Computed values

* Ca3Rh6Sn5 [Pmmn]: DFT-r2SCAN states at the Fermi level 0.34 per eV per atom
* Y15Si9C [P6_3mc]: DFT-r2SCAN states at the Fermi level 0.56 per eV per atom